Simulation summary

Calculations on rubidium copper cobalt oxide (RbCuCoO₂) (P2₁) with r2SCAN+U yield a unit cell volume (Z = 8) of 749.6 Å³ and a volume per atom of 18.74 Å³.

With HSE, we obtain for strontium silver phosphide (SrAgP) (P6₃/mmc) a unit cell volume of 140.5 Å³ and a number of atoms in the cell of 6.

Calculations on Pb₄Sn₂S₄TeSe (C2) with LAK yield a unit cell volume of 741.7 Å³, a number of atoms in the cell of 24 and a volume per atom of 30.90 Å³.

Calculations on beryllium cadmium selenide (BeCd₃Se₄) (I-42m) with r²SCAN yield a unit cell volume (16 atoms) of 405.6 Å³.

With LDA, we obtain for B2 CoGa a unit cell volume (2 atoms) of 22.23 Å³ and a volume per atom of 11.12 Å³.

Calculations on aluminum antimonide (AlSb) with PBE+D3(BJ) yield a unit cell volume of 232.4 Å³, a number of formula units Z of 4 and a volume per atom of 29.05 Å³.

With r2SCANh, we obtain for mercury zinc beryllium sulfide (Hg₈Zn₇BeS₁₆) (P1) a unit cell volume of 707.8 Å³, a number of formula units Z of 1 and a volume per atom of 22.12 Å³.

Calculations on barium strontium uranium oxide (BaSr₂UO₆) (Pc) with r²SCAN yield a unit cell volume (20 atoms) of 336.4 Å³.